{"formula": "AgAs2O6", "sg": "C2/m", "xc": "HSE06", "theoretical band-gap energy [eV]": 1.6}
{"formula": "cubic NbN(100) on FePt(001)", "xc": "r2SCAN+rVV10", "W_sep [J/m^2]": 2.86, "shortest nearest-neighbour distance across the interface [Å]": 2.48, "contact potential difference Φ(NbN) − Φ(FePt) [eV]": -1.99}
{"formula": "LaIr3B2", "sg": "P6/mmm", "xc": "r2SCAN", "heat of formation [eV per atom]": -0.7}
{"formula": "Pu2SeF4", "sg": "R-3m", "xc": "r2SCAN+U", "energy above the convex hull [meV atom⁻¹]": 0.0, "density [g/cm³]": 9.55}
{"formula": "FrZn2F6", "sg": "P-31m", "xc": "r2SCAN", "λ at the reflectance dip [nm]": 650, "reflectance R(λ_dip) [%]": 11}
{"formula": "FeCr2O4", "sg": "I41/amd", "xc": "r2SCAN+U", "depth of the other spin channel's band edge below the valence band maximum [eV]": 1.33, "fully spin-polarised energy range at the bottom of the conduction band [eV]": 0.18}
{"formula": "BaZnSb2", "sg": "P4/nmm", "xc": "LDA", "remark": "doubtful: it includes the strain energy of another functional's geometry", "heat of formation [eV per atom]": -0.6}
{"formula": "Fe6OF11", "sg": "P1", "xc": "r2SCAN+U", "θCW [K]": -261}
{"formula": "Na3RhO4", "sg": "P2/c", "xc": "r2SCAN", "DOS at the Fermi level [per eV per atom]": 0.21}
{"formula": "RaMnSbF", "sg": "P4/nmm", "xc": "r2SCAN", "avg. spin mag. moment per Mn (own + induced) [μB]": 4.68}
{"formula": "Sc2NbSi2", "sg": "P4/mbm", "xc": "r2SCAN", "bulk modulus K [GPa]": 116}
{"formula": "Ca2Pd4Ge3Sb", "sg": "P-4m2", "xc": "r2SCAN", "interband imaginary permittivity ε″ at 3 eV": 5.0, "interband imaginary permittivity ε″ at 5 eV": 7.4}
{"formula": "Ag3NiBr2F6", "sg": "C2/m", "xc": "r2SCAN+U", "Ag 4d contribution to N(EF) in states per eV per Ag atom": 0.31, "Ni 3d contribution to N(EF) in states per eV per Ni atom": 0.079, "Br 4p contribution to N(EF) in states per eV per Br atom": 0.38, "F 2p contribution to N(EF) in states per eV per F atom": 0.080}
{"formula": "Y8C4O3", "sg": "C2/m", "xc": "r2SCAN", "number of interstitial electrons per formula unit": 0.60}
{"formula": "MgZr(BO3)2", "sg": "R-3", "xc": "HSE06", "largest principal value of the lattice thermal conductivity tensor at 300 K (HSE06, phonon BTE) [W/m-K]": 9.55}
{"formula": "L11 NiCu", "case": "(01-12) surface", "xc": "RPBE", "DFT (RPBE) adsorption energy for O* [eV]": 0.33}